MnPSe3 (space group R-3) (at T = 600 K) was studied in r2SCAN+rVV10, where its median v_g (heat carriers, highest-κ direction) equals 1.9 km s⁻¹ and its τ_median of heat carriers along the axis of largest κ equals 5.6 ps.
Within r2SCAN, anhydrite III (CaSO4) (space group P6422) (at T = 300 K) is found to have a median group velocity v_g of the heat carriers of 3.4 km s⁻¹.